{"compound": "C10H12CuN8S2", "space_group": "P21/c", "method": "r2SCAN+rVV10", "electron effective mass m_n* (density of states) [m_e]": 20, "effective density of states for electrons at room temperature [cm⁻³]": 2.3e+21, "splitting between the lowest CB and the next like-spin CB [eV]": 0.00, "energy offset to the CBM of the other spin channel [eV]": 2.29, "valence-band hole effective mass [m_e]": 9.8, "valence-band density-of-states effective mass [m_e]": 9.3}
{"compound": "C7H7KO6S", "space_group": "P-1", "method": "r2SCAN+rVV10", "electron effective mass m_n* (density of states) [m_e]": 5.6, "effective density of states for electrons at room temperature [cm⁻³]": 3.3e+20, "energy separation between the two lowest conduction bands [eV]": 0.07, "valence-band hole effective mass [m_e]": 3.6, "valence-band density-of-states effective mass [m_e]": 6.6, "effective valence band density of states (300 K) [cm⁻³]": 4.3e+20}
{"compound": "Cs2LiScCl6", "space_group": "Fm-3m", "method": "r2SCAN+rVV10", "electron effective mass m_n* (density of states) [m_e]": 13, "effective density of states for electrons at room temperature [cm⁻³]": 1.1e+21, "energy separation between the two lowest conduction bands [eV]": 0.00, "valence-band hole effective mass [m_e]": 2.0, "valence-band density-of-states effective mass [m_e]": 7.7, "effective valence band density of states (300 K) [cm⁻³]": 5.4e+20}
{"compound": "NaLuP₂Se₆", "space_group": "No. 163", "method": "r2SCAN+rVV10", "electron effective mass m_n* (density of states) [m_e]": 4.4, "effective density of states for electrons at room temperature [cm⁻³]": 2.3e+20, "energy separation between the two lowest conduction bands [eV]": 0.00, "valence-band hole effective mass [m_e]": 2.7, "valence-band density-of-states effective mass [m_e]": 6.9, "effective valence band density of states (300 K) [cm⁻³]": 4.5e+20}
{"compound": "Cs2AlBS4", "space_group": "Fddd", "method": "r2SCAN+rVV10", "electron effective mass m_n* (density of states) [m_e]": 1.6, "effective density of states for electrons at room temperature [cm⁻³]": 4.9e+19, "energy separation between the two lowest conduction bands [eV]": 0.00, "valence-band hole effective mass [m_e]": 1.9, "valence-band density-of-states effective mass [m_e]": 2.6, "effective valence band density of states (300 K) [cm⁻³]": 1.1e+20}
{"compound": "KTl₂TiBr₆", "space_group": "No. 2", "method": "r2SCAN+U+rVV10", "electron effective mass m_n* (density of states) [m_e]": 3.1, "effective density of states for electrons at room temperature [cm⁻³]": 1.4e+20, "splitting between the lowest CB and the next like-spin CB [eV]": 0.03, "energy offset to the CBM of the other spin channel [eV]": 0.65, "valence-band hole effective mass [m_e]": 3.0, "valence-band density-of-states effective mass [m_e]": 2.2}
{"compound": "Yb(IO₃)₃·2H₂O", "space_group": "No. 2", "method": "r2SCAN+rVV10", "electron effective mass m_n* (density of states) [m_e]": 20, "effective density of states for electrons at room temperature [cm⁻³]": 2.3e+21, "splitting between the lowest CB and the next like-spin CB [eV]": 0.01, "energy offset to the CBM of the other spin channel [eV]": 3.05, "valence-band hole effective mass [m_e]": 11, "in-plane m_h* [m_e]": 10}
{"compound": "K₃InV₂Cl₉", "space_group": "No. 164", "method": "r2SCAN+U+rVV10", "electron effective mass m_n* (density of states) [m_e]": 6.7, "effective density of states for electrons at room temperature [cm⁻³]": 4.3e+20, "splitting between the lowest CB and the next like-spin CB [eV]": 1.86, "valence-band hole effective mass [m_e]": 4.8, "valence-band density-of-states effective mass [m_e]": 8.1, "effective valence band density of states (300 K) [cm⁻³]": 5.8e+20}
{"compound": "RbAgCoBr₄", "space_group": "No. 11", "method": "r2SCAN+U+rVV10", "electron effective mass m_n* (density of states) [m_e]": 6.9, "effective density of states for electrons at room temperature [cm⁻³]": 4.5e+20, "splitting between the lowest CB and the next like-spin CB [eV]": 0.04, "valence-band hole effective mass [m_e]": 2.5, "valence-band density-of-states effective mass [m_e]": 7.2, "effective valence band density of states (300 K) [cm⁻³]": 4.8e+20}
{"compound": "Rb₆ICl₅", "space_group": "No. 12", "method": "r2SCAN+rVV10", "electron effective mass m_n* (density of states) [m_e]": 0.41, "effective density of states for electrons at room temperature [cm⁻³]": 6.7e+18, "energy separation between the two lowest conduction bands [eV]": 1.71, "valence-band hole effective mass [m_e]": 15, "valence-band density-of-states effective mass [m_e]": 11, "effective valence band density of states (300 K) [cm⁻³]": 9.3e+20}
{"compound": "Y₂NiPdO₆", "space_group": "No. 14", "method": "r2SCAN+U", "electron effective mass m_n* (density of states) [m_e]": 10, "effective density of states for electrons at room temperature [cm⁻³]": 8e+20, "splitting between the lowest CB and the next like-spin CB [eV]": 0.00, "valence-band hole effective mass [m_e]": 2.6, "valence-band density-of-states effective mass [m_e]": 2.4, "effective valence band density of states (300 K) [cm⁻³]": 9.6e+19}
{"compound": "Co₈O₂(TeO₆)(AsO₄)₂", "space_group": "No. 14", "method": "r2SCAN+U", "electron effective mass m_n* (density of states) [m_e]": 0.54, "effective density of states for electrons at room temperature [cm⁻³]": 1e+19, "splitting between the lowest CB and the next like-spin CB [eV]": 0.55, "valence-band hole effective mass [m_e]": 12, "valence-band density-of-states effective mass [m_e]": 8.6, "effective valence band density of states (300 K) [cm⁻³]": 6.3e+20}
{"compound": "Na₂MgMnCl₆", "space_group": "No. 146", "method": "r2SCAN+U", "electron effective mass m_n* (density of states) [m_e]": 14, "effective density of states for electrons at room temperature [cm⁻³]": 1.3e+21, "splitting between the lowest CB and the next like-spin CB [eV]": 0.01, "valence-band hole effective mass [m_e]": 38, "valence-band density-of-states effective mass [m_e]": 20, "effective valence band density of states (300 K) [cm⁻³]": 2.2e+21}
{"compound": "K₆Na₃AlSb₄", "space_group": "No. 194", "method": "r2SCAN+rVV10", "electron effective mass m_n* (density of states) [m_e]": 0.27, "effective density of states for electrons at room temperature [cm⁻³]": 3.5e+18, "energy separation between the two lowest conduction bands [eV]": 0.20, "valence-band hole effective mass [m_e]": 1.0, "valence-band density-of-states effective mass [m_e]": 3.1, "effective valence band density of states (300 K) [cm⁻³]": 1.4e+20}
{"compound": "KAuO", "space_group": "No. 139", "method": "DFT-r2SCAN", "electron effective mass m_n* (density of states) [m_e]": 1.0, "effective density of states for electrons at room temperature [cm⁻³]": 2.7e+19, "energy separation between the two lowest conduction bands [eV]": 0.90, "valence-band hole effective mass [m_e]": 5.2, "valence-band density-of-states effective mass [m_e]": 4.9, "effective valence band density of states (300 K) [cm⁻³]": 2.8e+20}
{"compound": "Rb₄TlLa₃O₈", "space_group": "No. 166", "method": "DFT-r2SCAN", "electron effective mass m_n* (density of states) [m_e]": 0.41, "effective density of states for electrons at room temperature [cm⁻³]": 6.6e+18, "energy separation between the two lowest conduction bands [eV]": 2.27, "valence-band hole effective mass [m_e]": 2.5, "valence-band density-of-states effective mass [m_e]": 4.1, "effective valence band density of states (300 K) [cm⁻³]": 2.1e+20}